Computed values

| Crystal | Symmetry | Functional | Result |
|---|---|---|---|
| Ti₅RhGa₂ | I4/mmm | r2SCAN meta-GGA | energy above the convex hull 126 meV/atom; cohesion energy 4.77 eV/atom; density of states at the Fermi level 0.63 per eV per atom; unrenormalised electronic heat capacity coefficient 11.92 mJ/(mol K²); density ρ 6.43 g/cm³ |
| Pd₃Cu₂Au₃ | Pmmm | r2SCAN meta-GGA | energy above the convex hull 35 meV/atom; cohesion energy 3.90 eV/atom; density of states at the Fermi level 0.36 per eV per atom; unrenormalised electronic heat capacity coefficient 6.80 mJ/(mol K²); density ρ 14.24 g/cm³; spin-orbit-corrected formation energy per atom -0.112 eV/atom |
| DyCuS₂ | Pnma | r2SCAN meta-GGA | vibrational entropy S_vib at T = 50 K 18.4 J/(mol K); vibrational entropy S_vib at T = 100 K 50.4 J/(mol K); vibrational entropy S_vib at T = 200 K 101.6 J/(mol K); vibrational entropy S_vib at T = 298 K 137.6 J/(mol K); vibrational entropy S_vib at T = 600 K 204.4 J/(mol K); vibrational entropy S_vib at T = 1000 K 254.8 J/(mol K) |
| Sc₆CuAl₃ | P2₁/m | r2SCAN meta-GGA | energy above the convex hull 51 meV/atom; cohesion energy 4.22 eV/atom; density of states at the Fermi level 0.74 per eV per atom; unrenormalised electronic heat capacity coefficient 17.4 mJ/(mol K²); density ρ 3.44 g/cm³ |